r2SCAN+rVV10 run on CuHg2InSe4 (space group Cm) finished: E_above_hull = 32 meV/atom, cohesive energy (E_coh) = 2.75 eV per atom, total density of states (TDOS) at EF = 0.007 per eV per atom, bare Sommerfeld coefficient = 0.136 mJ/(mol K²), crystal density = 7.03 g cm⁻³, ΔEf with SOC = -0.370 eV per atom
r2SCAN run on NbCoAuZn (space group P4mm) finished: E_above_hull = 38 meV/atom, cohesive energy (E_coh) = 4.17 eV per atom, total density of states (TDOS) at EF = 0.40 per eV per atom, bare Sommerfeld coefficient = 3.76 mJ/(mol K²), crystal density = 11.59 g cm⁻³, ΔEf with SOC = -0.169 eV per atom
r2SCAN+rVV10 run on La8As3Se4 (space group C2/m) finished: E_above_hull = 48 meV/atom, cohesive energy (E_coh) = 5.53 eV per atom, total density of states (TDOS) at EF = 0.45 per eV per atom, bare Sommerfeld coefficient = 16.1 mJ/(mol K²), crystal density = 6.06 g cm⁻³
PBEsol+DMFT run on Sr4NiCo3 (space group Pmm2) finished: Sommerfeld parameter γ = 95.92 mJ/(mol K²)
r2SCAN run on Fe2NiPt3 (space group Cmmm) finished: E_above_hull = 8 meV/atom, cohesive energy (E_coh) = 5.48 eV per atom, total density of states (TDOS) at EF = 0.73 per eV per atom, bare Sommerfeld coefficient = 10.32 mJ/(mol K²), crystal density = 15.29 g cm⁻³, ΔEf with SOC = -0.296 eV per atom
r2SCAN run on MgCdGe2P4 (space group I-4) finished: vibrational contribution to the entropy at 50 K = 23.2 J/(mol K), vibrational contribution to the entropy at 100 K = 68.0 J/(mol K), vibrational contribution to the entropy at 200 K = 153.6 J/(mol K), vibrational contribution to the entropy at 298 K = 219.2 J/(mol K), vibrational contribution to the entropy at 600 K = 349.6 J/(mol K), vibrational contribution to the entropy at 1000 K = 449.6 J/(mol K)
r2SCAN run on La2Pt7 (space group R-3m) finished: E_above_hull = 0.0 meV/atom, cohesive energy (E_coh) = 6.25 eV per atom, total density of states (TDOS) at EF = 0.85 per eV per atom, bare Sommerfeld coefficient = 18.00 mJ/(mol K²), crystal density = 15.85 g cm⁻³, ΔEf with SOC = -0.933 eV per atom
r2SCAN run on Li2Cr3PaN6 (space group C2/m) finished: E_above_hull = 66 meV/atom, cohesive energy (E_coh) = 5.06 eV per atom, total density of states (TDOS) at EF = 0.21 per eV per atom, bare Sommerfeld coefficient = 6.0 mJ/(mol K²), crystal density = 6.85 g cm⁻³, ΔEf with SOC = -1.008 eV per atom
PBEsol+DMFT run on Pd6NiBi (space group P4/mmm) finished: Sommerfeld parameter γ = 26.064 mJ/(mol K²)
r2SCAN run on La2YIr4Ge3 (space group P-4m2) finished: E_above_hull = 57 meV/atom, cohesive energy (E_coh) = 6.09 eV per atom, total density of states (TDOS) at EF = 0.46 per eV per atom, bare Sommerfeld coefficient = 11.0 mJ/(mol K²), crystal density = 11.28 g cm⁻³, ΔEf with SOC = -0.864 eV per atom
r2SCAN run on Pb2(C2O4)Cl2 (space group C2/m) finished: vibrational contribution to the entropy at 50 K = 46 J/(mol K), vibrational contribution to the entropy at 100 K = 112 J/(mol K), vibrational contribution to the entropy at 200 K = 209 J/(mol K), vibrational contribution to the entropy at 298 K = 278 J/(mol K), vibrational contribution to the entropy at 600 K = 418 J/(mol K), vibrational contribution to the entropy at 1000 K = 533 J/(mol K)
PBEsol+DMFT run on MoGeO2 (space group R-3m), -3% uniaxial strain along [11-20], other dimensions held finished: Sommerfeld parameter γ = 3.136 mJ/(mol K²)